BeP2N4 in R-3, at 300 K; r2SCAN meta-GGA; lattice thermal conductivity within one 100 nm grain (a) 20 W/(m K); lattice thermal conductivity within one 100 nm grain (b) 20 W/(m K); lattice thermal conductivity within one 100 nm grain (c) 38 W/(m K)
orthorhombic GeIrO4 in No. 65; r2SCAN meta-GGA; sunlight absorbed by an opaque piece 78 %; daylight through a 10 nm film 90 %; mean interband ε2 from 800 to 2500 nm 7.5
trigonal Y2CF2 in No. 164; r2SCAN meta-GGA; vibrational free energy (50 K) 50 meV/atom; vibrational free energy (100 K) 49 meV/atom; vibrational free energy (200 K) 38 meV/atom; vibrational free energy (298 K) 18 meV/atom; vibrational free energy (600 K) -81 meV/atom; vibrational free energy (1000 K) -271 meV/atom
P-4m2 AlInAs2(100) [zincblende (110)] on Pnnm RuSb2(010); r2SCAN+rVV10; work of separation 1.40 J/m²; shortest distance across 2.58 Å; interface dipole 0.202 eV
Ag2InAlTe4 in I-4, Pb substituting for Ag (site 1 of 2), 1 in 10; r2SCAN+rVV10; calculated widest gap near the Fermi level 1.230 eV; calculated gap between filled and empty levels 0.000 eV
monoclinic Tl2SnS3 in No. 12; HSE06 hybrid DFT; calculated band gap 1.40 eV [experimental value: band gap = 1.44 eV (indirect)]
monoclinic La3Rh4In7 in No. 12; r2SCAN meta-GGA; nearest neighbours (Rh–In) 2.67 Å; nearest neighbours (La–Rh) 3.02 Å
TaNbPt2S6Se2 in Cm, -4.5% biaxial strain in the (001) plane; r2SCAN+D3(BJ); lowest optical phonon at the zone centre (negative if imaginary) 69.31 cm⁻¹
monoclinic Ni3Sn4(100)/orthorhombic gold(III) oxide (010) interface; r2SCAN+rVV10 (remark: this method failed a lab check: work of separation); work of separation 3.48 J/m²
CsRb2MgBr5 in Immm, +1.5% biaxial strain in the (100) plane, other dimensions held; DFT (PBEsol); lowest optical phonon at the zone centre (negative if imaginary) 31.46 cm⁻¹; mean electronic relative permittivity 2.841; long-wavelength refractive index (mean over directions) 1.685
hexagonal CsIrTe2 in No. 194; PET-MAD-S 1.6 (machine-learned potential); lowest optical phonon at the zone centre (negative if imaginary) 24.20 cm⁻¹
tetragonal LaRhPdGa2 in No. 129; r2SCAN meta-GGA; bulk modulus 116 GPa